DFT results

Crystal & Space group & Functional & Unit cell volume [Å³] & Number of atoms in the cell & Volume per atom [Å³] \\
\hline
magnesium rhodium cobalt antimonide (Mg2RhCoSb2) & Ibam & DFT (PBEsol) & 443.8 & 24 & 18.49 \\